## MgNaSb (P4/nmm)
r2SCAN+rVV10 results
pressure coefficient of the band gap dE_g/dP: -26.5 meV/GPa
calculated ∂E$_{g}$/∂(ln V): 0.80 eV
calculated direct band gap deformation potential ∂E$_{g}$,dir/∂ln V: 0.23 eV
incompressibility K: 30.4 GPa

## Ga$_{5}$Mo (R$\bar{3}$c)
r2SCAN meta-GGA results
average interband ε₂ between 800 and 2500 nm: 30

## dicalcium diborate (Ca$_{2}$B$_{2}$O$_{5}$) (P2$_{1}$/c), n-type conduction
r2SCAN+SOC results
peak thermoelectric power factor per relaxation time at 300 K: 3.0 ×10¹⁰ W/(m K² s)
peak thermoelectric power factor per relaxation time at 600 K: 8.5 ×10¹⁰ W/(m K² s)
peak thermoelectric power factor per relaxation time at 900 K: 15 ×10¹⁰ W/(m K² s)

## amorphous niobium hafnium yttrium zirconium oxide (Nb$_{0.48}$Hf$_{0.26}$Y$_{0.2}$Zr$_{0.06}$O$_{2.14}$)
r2SCAN+rVV10 results
remark: a learned potential made the glass
average Hf Born effective charge Z*: 5.19 e
average Nb Born effective charge Z*: 5.72 e
average O Born effective charge Z*: -2.45 e
average Y Born effective charge Z*: 4.17 e
average Zr Born effective charge Z*: 5.26 e

## LaCrFeP2 (I-4m2)
r2SCAN meta-GGA results
magnetisation μ$_{0M}$: 0.51 T
spin polarization at the Fermi level: -3 %

## HfH$_{2}$P$_{2}$O$_{6}$ (P$\bar{3}$m1)
r2SCAN+rVV10 results
minimum hydrogen–phosphorus bond distance d$_{min}$: 1.39 Å
minimum phosphorus–oxygen bond distance d$_{min}$: 1.52 Å
minimum hafnium–oxygen bond distance d$_{min}$: 2.05 Å

## SnTi$_{6}$N$_{3}$ (Cmcm)
r2SCAN meta-GGA results
calculated E$_{gap}$: 0.0 eV

## Al$_{2}$Mg$_{2}$Se$_{3}$S$_{2}$ (P$\bar{3}$m1), for T = 300 K
r2SCAN+rVV10 results
κ$_{ph}$: 8.4 W/mK
κ$_{lat}$ without phonon-isotope scattering: 8.8 W/mK
phonon thermal conductivity for a grain size of 100 nm: 5.3 W/mK
lattice contribution to the thermal diffusivity: 5.0 mm²/s
isochoric volumetric heat capacity: 1.69 MJ/(m³ K)
anharmonic phonon linewidth as a percentage of phonon frequency (weighted by heat capacity): 1.6

## AISe (AgInSe$_{2}$) (Pna2$_{1}$)
r2SCAN+SOC results
remark: The undoped crystal's own electrons and holes change the coefficient by 10 μV/K or more up to 10¹⁸ per cm³ at 600 K and up to 10¹⁹ at 900 K, and the second set's often at heavier doping and lower temperature too. Those values, of which some even have their sign reversed, hang on the gap, and on giving electrons and holes the same relaxation time. r2SCAN usually makes a gap too narrow. HSE06 gives these bands a gap of 0.99 eV
Seebeck coefficient S$_{c}$ of the undoped material at 300 K: -741 μV K⁻¹
Seebeck coefficient S$_{c}$ of the undoped material at 600 K: -368 μV K⁻¹
Seebeck coefficient S$_{c}$ of the undoped material at 900 K: -247 μV K⁻¹

## NaLiZnH4 (Cmcm)
r2SCAN meta-GGA results
minimum zinc–hydrogen bond distance d$_{min}$: 1.62 Å
minimum lithium–hydrogen bond distance d$_{min}$: 1.93 Å
minimum sodium–hydrogen bond distance d$_{min}$: 2.27 Å

## Ca$_{2}$GeF$_{8}$ (C2/m), at the lattice parameters of Sr$_{2}$GeF$_{8}$
r2SCAN meta-GGA results
m$_{e}$*: 0.71 m₀

## interface between a-Ti$_{0.8}$Sr$_{0.2}$O$_{1.8}$ and 4H-SiC
r2SCAN with hybrid band edges results
remark: a learned potential made the glass
valence band offset (barrier for holes): 2.131 eV